Simulation summary

HSE06 hybrid DFT gives holes trapped by the film itself in non-crystalline O-Ge (33.3 at.% Ge, balance O) (mean across sites) (remark: this method missed its lab check; a learned potential made the glass; only 2 of 6 sites gave a value) a vertical level above valence band (charge +2 to +1) of 4.68 eV and a vertical level below conduction band (charge +2 to +1) of 0.57 eV.